Calculated properties

| Formula | Space group | System | Theory | Remark | Result | measured |
|---|---|---|---|---|---|---|
| Y2IrAs | Amm2, No. 38 | 193Ir Mössbauer spectrum | DFT (r2SCAN) | - | isomer shift against Ir metal (Ir) 1.65 mm/s | - |
| Mg2RhCu3(11-26) surface | R-3m, No. 166 | - | r2SCAN+rVV10 | - | surface energy 1.76 J/m2 | - |
| antimony trisulfate | P2_1/c, No. 14 | - | DFT (r2SCAN) | - | energy above hull 6 meV/atom; cohesive energy 4.20 eV/atom; density 3.48 g/cm³; formation energy with spin-orbit coupling -1.372 eV/atom | formation enthalpy = -575 kcal/mol (298 K) |
| kawazulite (Bi2Te2Se) | - | Br(Te) center, 1/14 substitution | PET-OMat-S+D3(BJ) (machine-learned potential) | - | substitution energy -0.67 eV | - |
| AcGeBO5 | P3_121, No. 152 | - | DFT (r2SCAN) | - | mean Bader basin volume (Ac) 21.2 Å³; mean Bader basin volume (Ge) 8.0 Å³; mean Bader basin volume (B) 1.2 Å³; mean Bader basin volume (O) 14.5 Å³ | - |
| ScInAl2O6 | P-3m1, No. 164 | 4 GPa | hybrid DFT (HSE06) | - | volume 10.4 Å³/atom | - |
| BaAs2Bi | C2/m, No. 12 | - | DFT (r2SCAN) | - | lowest optical phonon at the zone centre (negative if imaginary) 16.16 cm⁻¹ | - |
| a-B30Ni50W20 | - | - | DFT (r2SCAN) | a learned potential made the glass; this method failed its lab check | total thermal conductivity at 300 K 5.05 W/(m K); electronic thermal conductivity at 300 K 4.43 W/(m K); vibrational thermal conductivity at 300 K 0.62 W/(m K) | - |
| Ba3As14(001) deposited on Ba2ZnAs2(010) | - | - | r2SCAN+rVV10 | - | work of separation 0.52 J/m²; shortest distance across 2.49 Å; interface dipole 2.52 eV | - |
| ThIn3 | Pm-3m, No. 221 | - | DFT (r2SCAN) | - | plasma frequency 6.47 eV; rms Fermi velocity 9.37 ×10⁵ m/s; resistivity times mean free path 11.4 ×10⁻¹⁶ Ω m² | - |
| MgPd3P | - | slab cut parallel to the (010) plane, thickness ≈ 8 Å, indices referred to the ordered cell, Hg substituted for the outermost Mg | DFT (r2SCAN) | - | calculated band gap 0.00 eV | - |
| zincblende gallium(III) nitride | - | V(Ga) center | r2SCAN with HSE06 band edges | - | zero phonon line (electron capture at charge 0) 1.53 eV; relaxation energy (electron capture at charge 0) 0.48 eV; mean phonon energy (electron capture at charge 0) 44 meV; lower bound on the Huang Rhys factor (electron capture at charge 0) 10.9; classical barrier to nonradiative capture (electron capture at charge 0) 0.57 eV; emission peak if radiative (electron capture at charge 0) 1.05 eV | - |
| Ti4N | Pm-3m, No. 221 | - | vdW-DF2 | - | density of states within about 0.4 eV of the Fermi level 1.023 states/eV per atom | - |
| TaNbInC | P-6m2 | - | DFT (r2SCAN) | - | absorption of a small sphere in water (400 to 700 nm) 11 μm²/μm³; absorption of a small sphere in water (700 to 1350 nm) 6.1 μm²/μm³ | - |
| Heusler Ni2MnGe | Fm-3m, No. 225 | - | DFT (r2SCAN) | - | states at the Fermi level per eV per atom of its element (Ni 3d) 0.59; states at the Fermi level per eV per atom of its element (Mn 3d) 0.30; states at the Fermi level per eV per atom of its element (Ge 4s) 0.056; states at the Fermi level per eV per atom of its element (Ge 4p) 0.37 | - |
| Sr6Bi2AsS | P2_1/c, No. 14 | - | r2SCAN+rVV10 | - | calculated band gap 0.00 eV | - |
| LiCu2SbS4 | I-42m | - | DFT (r2SCAN) | - | hole mass (harmonic mean over directions) 0.357 m_e | - |
| Zr2VSe4 | C2/m, No. 12 | - | DFT (r2SCAN) | metallic, and in good metals electrons carry most of the heat | bulk over shear modulus 1.54; longitudinal sound speed 4.68 km/s; transverse sound speed 2.76 km/s; mean sound speed 3.06 km/s; Debye temperature 326 K; minimum lattice thermal conductivity 0.73 W/(m K) | - |
| C12H16CoN2O8 | Imm2 | - | r2SCAN+rVV10 | - | mean Bader charge (N) -1.30 e; mean Bader charge (H) 0.37 e; mean Bader charge (Co) 1.47 e; mean Bader charge (C) 0.45 e; mean Bader charge (O) -1.28 e | - |
| stannite-type Cu2CdGeTe4 | - | Au(Cu) center, 1/8 substitution | PET-MAD-S 1.6 (machine-learned potential) | - | substitution energy 0.36 eV | - |
| Ca3MnP3 | Imm2, No. 44 | - | DFT (r2SCAN) | - | states at the Fermi level per eV per atom of its element (Ca 3d) 0.11; states at the Fermi level per eV per atom of its element (Mn 3d) 0.30; states at the Fermi level per eV per atom of its element (P 3p) 0.34 | - |
| ScGe(010) deposited on ScSi(010), lattice match 3 | - | - | r2SCAN+rVV10 | - | work of separation 2.65 J/m²; shortest distance across 2.73 Å; contact potential 0.149 eV | - |
| Bi2Hg2TaO4F4 | P2_1/c, No. 14 | - | r2SCAN+rVV10 | - | shear modulus 29 GPa; Young's modulus 79 GPa | - |
| Hf3Co4P4 | Immm, No. 71 | - | DFT (r2SCAN) | - | resistivity times mean free path along worst axis 86.7 ×10⁻¹⁶ Ω m² | - |
| Fe4Rh | I4/m | - | DFT (r2SCAN) | - | magnetisation 2.29 T; spin polarisation at Fermi level -40 % | Fe0.8Rh0.2 (alloy): saturation moment per atom = 2.42 μB |
| BaLa3S4 | P63/mmc | - | r2SCAN+rVV10 | - | plasma frequency 3.74 eV; rms Fermi velocity 5.48 ×10⁵ m/s; resistivity times mean free path 20.4 ×10⁻¹⁶ Ω m²; lowest plasma frequency 2.80 eV; highest plasma frequency 4.13 eV; resistivity times mean free path along best axis 17.3 ×10⁻¹⁶ Ω m² | - |
| Mg4VO5 | I4/m, No. 87 | - | r2SCAN+U | - | shear modulus 129 GPa; Young's modulus 309 GPa; Poisson ratio 0.20; density 3.99 g/cm³; hydrostatic bulk modulus 171 GPa; universal anisotropy index 0.01 | - |
| Gd3NbO7 | Pc, No. 7 | - | DFT (r2SCAN) | - | Curie Weiss temperature -11 K | - |
| NiMnF6 | R-3 | - | r2SCAN+U | - | magnetic moment 0.62 μB/atom | saturation moment per atom = 0.569 μB (LiSbF6 type, 4.2 K, magnetization vs 1/H) |
| CaYSe2 | P4/mmm, No. 123 | - | DFT (r2SCAN) | metallic, and in good metals electrons carry most of the heat | electronic thermal conductivity by Wiedemann Franz at 300 K 31 W/(m K); bulk over shear modulus 1.58; longitudinal sound speed 5.10 km/s; transverse sound speed 2.99 km/s; mean sound speed 3.32 km/s; Debye temperature 339 K; minimum lattice thermal conductivity 0.73 W/(m K) | - |
| InSbSe | Cm, No. 8 | I(Se) center, Wyckoff position 2a at (0.89, 0, 0.22), chemical potentials most favourable to the defect | r2SCAN+rVV10 with HSE06 band edges | further charges may be stable | formation energy with Fermi level in mid gap 0.94 eV | - |
| monoclinic zinc tungstate | - | structure from r2SCAN relaxation | hybrid DFT (HSE06) | - | calculated band gap 4.39 eV | - |